Simulation summary

With r2SCAN+rVV10, we obtain for an AgMg(110) coating on calcium hexaboride-type LaB6(111) a work of separation W_sep of 1.61 J/m², an adhesion work (no more than twice the surface energy of the metal) of 1.61 J/m², an angle of contact of 62 deg and an interlayer distance at the interface of 1.88 Å.

Calculations on Zn2PdF8 (space group C2/m) with HSE06 yield a calculated electronic band gap of 3.7 eV.

With MACE-MPA-0 (machine-learned potential), we obtain for HfZrCu2Ga2 (space group P-3m1) (superlattice with 1/1 periodicity) a formation energy per atom of -0.4 eV per atom.

Calculations on antisite La on the Ti sublattice in La2Ti2O7 (space group P21) (2a site (0.47, 0.09, 0.38), most favorable growth conditions for the defect) with r2SCAN with HSE06 band edges (remark: further charges may be stable) yield an E_f(q = +3, E_F = E_VBM) of -0.72 eV, an E_f(q = 0, E_F = E_VBM) of 2.44 eV and an E_f(q = -1, E_F = E_VBM) of 3.76 eV.

Calculations on TlPdNpTe3 (space group P21/m) with r2SCAN+rVV10 yield a net magnetic moment μ of 0.0 μB/atom.

Calculations on TaW5 (space group Cmmm) (-3.6% [001] uniaxial strain) with r2SCAN+D3(BJ) yield a calculated electronic band gap of 0.0 eV.

Calculations on Ba2ZnBiSb (space group Cmc21) with r2SCAN+rVV10 yield an elastic stiffness C11 of 66.7 GPa, an elastic stiffness C12 of 24.0 GPa, an elastic stiffness C13 of 25.1 GPa, an elastic stiffness C22 of 49.8 GPa, an elastic stiffness C23 of 24.7 GPa and an elastic stiffness C33 of 36.8 GPa.

Calculations on Ta6V7 (space group R-3m) with r2SCAN yield a real part of the dielectric function at 633 nm of 2.3 and an imaginary part of the dielectric function at 633 nm of 33.

Calculations on Sn3O4 (space group P21/c) (+2% [001] uniaxial strain) with LDA yield a V/N of 16 Å³/atom.

With r2SCAN, we obtain for Ta3Zn3N (space group Fd-3m) a nearest-neighbour bond length d(Ta–N) of 2.15 Å and a Zn–Zn nearest-neighbor distance of 2.50 Å.

Calculations on a-Al2O3–Sc2O3 (67 mol% Al2O3, 33 mol% Sc2O3) with r2SCAN+rVV10 (remark: a learned potential made the glass) yield a dens. of 3.39 g/cm3.

Calculations on Np2SnF11 (space group Ibam) with r2SCAN+U yield a number of 5p electrons per tin atom in filled states of 0.7, a band center ε_5p − E_F of occupied Sn states of -7.46 eV, a number of 2p electrons per fluorine atom in filled states of 5.5 and a band center ε_2p − E_F of occupied F states of -5.39 eV.

With r2SCAN, we obtain for MgSn5Se6 (space group C2/m) (+5.4% [100]/[010] shear strain) a strain-induced change in total energy of 5.305 meV per atom and a τ of 1.197 GPa.

Calculations on Sc2BiTe (space group R3m) with r2SCAN+rVV10 yield a formation energy per atom of -1.0 eV per atom.

With r2SCAN+rVV10 with HSE06 band edges, we obtain for a Cl vacancy in CdC4N2H4Cl2 (space group C2/m) (in equilibrium with the competing phases the host would decompose into) (remark: further charges may be stable) a defect formation energy at mid-gap of 0.28 eV.

With r2SCAN with HSE06 band edges, we obtain for Sr vacancy in Ba3SrSb2O9 (space group P-1) (site 1b at 0 0 0.5, in the growth that favours it most) a defect formation energy at mid-gap of 0.95 eV.